Calculations on electrons in the conduction band of orthorhombic CuMg₁₄AlO₁₆ (space group Pmmm) with r2SCAN + spin-orbit coupling yield a thermopower S with 1e+18 carriers/cm³ at 600 K of -459 μV/K, a thermopower S with 1e+19 carriers/cm³ at 600 K of -265 μV/K and a thermopower S with 1e+20 carriers/cm³ at 600 K of -100 μV/K. Calculations on Ba3EuNb2O9 (space group P-3m1) with r²SCAN yield a ⟨q_Bader⟩(Ba) of 1.59 e, a ⟨q_Bader⟩(Eu) of 1.76 e, a ⟨q_Bader⟩(Nb) of 2.77 e and a ⟨q_Bader⟩(O) of -1.34 e. With r2SCAN+rVV10 with HSE06 band edges, we obtain for a V_Se center in rhombohedral CdGaSbSe (space group R3m) (growth conditions most conducive to defect formation) a formation energy E_f of the defect with charge +2 for a Fermi level at the top of the valence band of 1.47 eV, a formation energy E_f of the defect with charge +1 for a Fermi level at the top of the valence band of 1.81 eV, a formation energy E_f of the defect with charge 0 for a Fermi level at the top of the valence band of 1.38 eV, a formation energy E_f of the defect with charge -1 for a Fermi level at the top of the valence band of 2.32 eV and a formation energy E_f of the defect with charge -2 for a Fermi level at the top of the valence band of 3.28 eV. With r2SCAN+DMFT at 600 K with a fixed double counting, we obtain for trigonal Co₃Se₄ (space group P-31m) (double counting: fixed, bands: r2scan, kelvin: 600) a magnetic-ion character at the poorer band edge in DMFT, set to 0 if gapless or if a wide band determines the gap of 0.00 %.